DFT results

Within HSE06+D3, HfOsWSe₆ [#1] is found to have a net spin moment of 0.00 μ_B/atom.
Within r2SCAN+rVV10, La₆PdCl₁₁ [#12] is found to have a net spin moment of 0.06 μ_B/atom.
Na₃MnPu₃S₈ [#166] was studied in DFT-r2SCAN, where its net spin moment equals 1.20 μ_B/atom.
Within DFT-r2SCAN, ThCr2Si2 [I4/mmm] is found to have a net spin moment of 0.00 μ_B/atom.
Within r2SCAN+rVV10, Cu₂PuS₃ [#11] is found to have a net spin moment of 0.67 μ_B/atom.
Within r2SCAN+U, ordered Sr₁.₂₅Ca₀.₇₅MnFeO₆ [#8] is found to have a net spin moment of 0.55 μ_B/atom.
GdIr [#194] was studied in DFT-HSE06, where its net spin moment equals 3.59 μ_B/atom.
Within r2SCAN+U+rVV10, KNiIrBr6 [P312] is found to have a net spin moment of 0.22 μ_B/atom.
Within DFT-r2SCAN, PrHfF7 [P21] (remark: 4f moments left out) is found to have a net spin moment of 0.00 μ_B/atom.
ScVRh4Ga2 [P4/mmm] was studied in DFT-r2SCAN, where its net spin moment equals 0.24 μ_B/atom.
C₁₀H₆Cd₂Cl₄CuN₄O₄ [#15] was studied in r2SCAN+rVV10, where its net spin moment equals 0.00 μ_B/atom.
Li3WO4(OH) [P63mc] was studied in DFT-r2SCAN, where its net spin moment equals 0.00 μ_B/atom.